Q: What does GGA-PBEsol give for rock salt aluminium arsenide (No. 225)?
A: The volume of the unit cell (8 atoms) is 144.5 Å³.

Q: What does GGA-PBEsol give for ordered In₂S₂Te₀.₅Se₀.₅ (No. 12)?
A: The volume of the unit cell is 513.1 Å³ and the number of atoms in the cell is 20.

Task: estimate the r2SCAN+rVV10 result for Al₃Ni₂Rh (No. 164).
Answer: volume of the unit cell 73.57 Å³ and number of atoms in the cell 6

Q: What does GGA-PBE give for ZnHg₂PbTe₄ (No. 25)?
A: The volume of the unit cell (8 atoms) is 303.9 Å³.

Q: What does r²SCAN give for KN3 (R-3m)?
A: The volume of the unit cell (hexagonal axes, Z = 3) is 244.6 Å³.

Task: estimate the TM result for IrSr₂N₂ (No. 139).
Answer: volume of the unit cell (10 atoms) 188.3 Å³

Task: estimate the SevenNet-0 (machine-learned potential) result for In₃SbAs₂ (No. 156).
Answer: volume of the unit cell 191.4 Å³, number of formula units Z 1 and volume per atom 31.91 Å³

Task: estimate the HSE result for Ti₅Se₄ (No. 87).
Answer: volume of the unit cell 319.8 Å³ and number of formula units Z 2